Within r2SCAN meta-GGA, the (111) surface of Y3Al in Pm-3m is found to have a r2SCAN molecular adsorption energy of NH3 of -0.91 eV.

a tetragonal ThFeC(1 0 1) slab in P42/mmc was studied in r2SCAN meta-GGA, where its r2SCAN molecular adsorption energy of NH3 equals -1.37 eV.